formula & space group & method & result \\
\hline
Y6AsTe5 & C2/m, No. 12 & r2SCAN+rVV10 & imaginary part of the interband dielectric function at 3 eV 3.0; imaginary part of the interband dielectric function at 5 eV 9.5 \\
Ca2Rh4GeP3 & P-4m2 & r2SCAN & imaginary part of the interband dielectric function at 0.5 eV 62; imaginary part of the interband dielectric function at 0.75 eV 52; imaginary part of the interband dielectric function at 1 eV 40; imaginary part of the interband dielectric function at 1.25 eV 30; imaginary part of the interband dielectric function at 1.5 eV 23; imaginary part of the interband dielectric function at 2 eV 13 \\
Y3AsTe2 & C2/m, No. 12 & r2SCAN+rVV10 & imaginary part of the interband dielectric function at 3 eV 5.0; imaginary part of the interband dielectric function at 5 eV 9.6 \\
Y5NiRu4 & P4/mmm, No. 123 & r2SCAN & imaginary part of the interband dielectric function at 3 eV 10; imaginary part of the interband dielectric function at 5 eV 9.7 \\
L12 TaCo3 & - & r2SCAN & imaginary part of the interband dielectric function at 3 eV 32; imaginary part of the interband dielectric function at 5 eV 8.5 \\
Y2Mg3Pd4 & P-3m1, No. 164 & r2SCAN & imaginary part of the interband dielectric function at 0.5 eV 83; imaginary part of the interband dielectric function at 0.75 eV 44; imaginary part of the interband dielectric function at 1 eV 19; imaginary part of the interband dielectric function at 1.25 eV 12; imaginary part of the interband dielectric function at 1.5 eV 7.0; imaginary part of the interband dielectric function at 2 eV 7.1 \\
Ag4Au3Ga2 & C2/m, No. 12 & r2SCAN & imaginary part of the interband dielectric function at 3 eV 5.6; imaginary part of the interband dielectric function at 5 eV 4.5 \\
Ti2AlSn3 & Amm2, No. 38 & r2SCAN & imaginary part of the interband dielectric function at 0.5 eV 47; imaginary part of the interband dielectric function at 0.75 eV 28; imaginary part of the interband dielectric function at 1 eV 27; imaginary part of the interband dielectric function at 1.25 eV 26; imaginary part of the interband dielectric function at 1.5 eV 23; imaginary part of the interband dielectric function at 2 eV 23 \\
Sc3SiN & P4/mbm, No. 127 & r2SCAN & imaginary part of the interband dielectric function at 0.5 eV 21; imaginary part of the interband dielectric function at 0.75 eV 17; imaginary part of the interband dielectric function at 1 eV 20; imaginary part of the interband dielectric function at 1.25 eV 16; imaginary part of the interband dielectric function at 1.5 eV 12; imaginary part of the interband dielectric function at 2 eV 10 \\
Hf2Ni3Sn2 & R3m, No. 160 & r2SCAN & imaginary part of the interband dielectric function at 0.5 eV 18; imaginary part of the interband dielectric function at 0.75 eV 29; imaginary part of the interband dielectric function at 1 eV 20; imaginary part of the interband dielectric function at 1.25 eV 14; imaginary part of the interband dielectric function at 1.5 eV 19; imaginary part of the interband dielectric function at 2 eV 17 \\
SrPt2Al & R-3m & r2SCAN & imaginary part of the interband dielectric function at 3 eV 8.2; imaginary part of the interband dielectric function at 5 eV 5.1 \\
TaNi5Cu2 & I4/mmm, No. 139 & r2SCAN & imaginary part of the interband dielectric function at 3 eV 15; imaginary part of the interband dielectric function at 5 eV 8.1 \\
Zr3CP & Cmcm & r2SCAN & imaginary part of the interband dielectric function at 3 eV 12; imaginary part of the interband dielectric function at 5 eV 8.9 \\
ZrTi2Co2 & Cmc21, No. 36 & r2SCAN & imaginary part of the interband dielectric function at 0.5 eV 70; imaginary part of the interband dielectric function at 0.75 eV 50; imaginary part of the interband dielectric function at 1 eV 40; imaginary part of the interband dielectric function at 1.25 eV 28; imaginary part of the interband dielectric function at 1.5 eV 27; imaginary part of the interband dielectric function at 2 eV 25 \\
Zr2Co & C2/m, No. 12 & r2SCAN & imaginary part of the interband dielectric function at 3 eV 19; imaginary part of the interband dielectric function at 5 eV 9.2 \\
Y2PdZn16 & R3m, No. 160 & r2SCAN & imaginary part of the interband dielectric function at 3 eV 18; imaginary part of the interband dielectric function at 5 eV 6.4 \\
Mg2Pd5ZnB2 & P4/mbm, No. 127 & r2SCAN & imaginary part of the interband dielectric function at 3 eV 6.7; imaginary part of the interband dielectric function at 5 eV 7.0 \\
BaZn6Ga12 & R-3m, No. 166 & r2SCAN & imaginary part of the interband dielectric function at 0.5 eV 201; imaginary part of the interband dielectric function at 0.75 eV 140; imaginary part of the interband dielectric function at 1 eV 86; imaginary part of the interband dielectric function at 1.25 eV 68; imaginary part of the interband dielectric function at 1.5 eV 49; imaginary part of the interband dielectric function at 2 eV 24 \\
Ni3InAs & Pmmn & r2SCAN & imaginary part of the interband dielectric function at 0.5 eV 88; imaginary part of the interband dielectric function at 0.75 eV 39; imaginary part of the interband dielectric function at 1 eV 25; imaginary part of the interband dielectric function at 1.25 eV 22; imaginary part of the interband dielectric function at 1.5 eV 20; imaginary part of the interband dielectric function at 2 eV 14 \\
Au5GaAl & Imma, No. 74 & r2SCAN & imaginary part of the interband dielectric function at 3 eV 6.8; imaginary part of the interband dielectric function at 5 eV 4.5 \\
La3NiIr & C2/m, No. 12 & r2SCAN & imaginary part of the interband dielectric function at 3 eV 12; imaginary part of the interband dielectric function at 5 eV 6.1 \\
Sc2IrPtAl4 & Amm2, No. 38 & r2SCAN & imaginary part of the interband dielectric function at 0.5 eV 42; imaginary part of the interband dielectric function at 0.75 eV 34; imaginary part of the interband dielectric function at 1 eV 30; imaginary part of the interband dielectric function at 1.25 eV 25; imaginary part of the interband dielectric function at 1.5 eV 27; imaginary part of the interband dielectric function at 2 eV 17 \\
ordered Mg0.5Zn2.5Ag2 & P4/mmm, No. 123 & r2SCAN & imaginary part of the interband dielectric function at 3 eV 8.8; imaginary part of the interband dielectric function at 5 eV 2.6 \\
ZrNiRhGa & I-4m2 & r2SCAN & imaginary part of the interband dielectric function at 0.5 eV 48; imaginary part of the interband dielectric function at 0.75 eV 31; imaginary part of the interband dielectric function at 1 eV 25; imaginary part of the interband dielectric function at 1.25 eV 24; imaginary part of the interband dielectric function at 1.5 eV 24; imaginary part of the interband dielectric function at 2 eV 28 \\